Compound  Space group  Theory  Result
CaCl2-type CaBr2  Pnnm  HSE06  calculated direct gap E<sub>g</sub>^dir 5.93 eV; calculated fundamental gap including spin–orbit effects 5.76 eV; calculated E<sub>g</sub>^dir (with SOC) 5.76 eV
URb<sub>3</sub>I<sub>2</sub>Br<sub>6</sub>  C2/m  HSE06  calculated direct gap E<sub>g</sub>^dir 1.52 eV
RhMg<sub>2</sub>NaH<sub>8</sub>  P-3m1  HSE06  calculated direct gap E<sub>g</sub>^dir 3.72 eV; calculated fundamental gap including spin–orbit effects 2.77 eV
K<sub>3</sub>P  P6<sub>3</sub>/mmc  HSE06  calculated direct gap E<sub>g</sub>^dir 0.96 eV